First-principles data

## Ba3Au2Zn (space group P4/mmm)
r²SCAN results
hull distance: 42 meV atom⁻¹
E_coh per atom: 2.96 eV atom⁻¹
density of states at the Fermi level: 0.87 per eV per atom
γ_band: 12.30 mJ/(mol K²)
density ρ: 7.42 g/cm³
spin-orbit-corrected formation energy per atom: -0.545 eV atom⁻¹

## La4PdIn (space group F-43m)
r²SCAN results
hull distance: 17 meV atom⁻¹
E_coh per atom: 4.23 eV atom⁻¹
density of states at the Fermi level: 0.96 per eV per atom
γ_band: 13.62 mJ/(mol K²)
density ρ: 6.85 g/cm³